According to MACE-MPA-0 (machine-learned potential), barium aluminate (#182) has a unit-cell volume (Z = 2) of 216.7 Å³. At the r²SCAN+U level, the rubidium iron fluoride Rb$_{3}$FeF$_{5}$ (#123) shows a unit-cell volume of 168.4 Å³, a number of formula units Z of 1 and a volume per atom of 18.71 Å³. At the PET-OMAD-S (machine-learned potential) level, InCu$_{2}$ intermetallic (#164) shows a unit-cell volume of 45.68 Å³ and a number of atoms in the cell of 3. At the PBEsol level, Cu$_{4}$ZnCdSi$_{2}$S$_{4}$Se$_{4}$ (#1) shows a unit-cell volume (16 atoms) of 315.2 Å³ and a volume per atom of 19.70 Å³. According to r²SCAN+rVV10, Li$_{2}$SrSiSe$_{4}$ (#121) has a unit-cell volume (16 atoms) of 373.1 Å³ and a volume per atom of 23.32 Å³. At the r²SCAN level, the lithium yttrium neptunium sulfide Li$_{3}$Y$_{2}$NpS$_{6}$ (#12) shows a unit-cell volume of 501.1 Å³ and a number of formula units Z of 2. At the PBEsol level, Pt6Cu3AlIn2 (C2/m) shows a unit-cell volume of 352.1 Å³ and a number of formula units Z of 2. According to PBE, Hg$_{2}$ZnSTe$_{2}$ (#44) has a unit-cell volume of 371.9 Å³ and a number of atoms in the cell of 12. According to PBEsol, CdBe$_{4}$S$_{4}$Se (#119) has a unit-cell volume of 329.8 Å³ and a number of atoms in the cell of 20. At the r²SCAN level, FeCo$_{2}$In$_{4}$ intermetallic (#139) (remark: doubtful: the run may have ended in a false, metastable or unconverged electronic or spin state) shows a unit-cell volume (Z = 2) of 246.3 Å³. At the r²SCAN level, half-Heusler LiCdP shows a unit-cell volume (Z = 4) of 226.1 Å³. According to r²SCAN, VMo2O6 (P42/mnm) has a unit-cell volume of 191.0 Å³ and a number of atoms in the cell of 18. At the PBEsol level, CdHgZn$_{2}$Sn$_{4}$Sb$_{8}$ (#5) shows a unit-cell volume of 1048 Å³ and a number of formula units Z of 2. According to PBEsol, Mo16AgAu (C2/m) has a unit-cell volume of 560.3 Å³ and a number of formula units Z of 2. According to PBEsol, LaFeIn$_{2}$ intermetallic (#65) has a unit-cell volume of 381.6 Å³ and a number of formula units Z of 4. According to r²SCAN+SOC, In$_{4}$PAsSb$_{2}$ (#8) has a unit-cell volume (16 atoms) of 496.5 Å³ and a volume per atom of 31.03 Å³.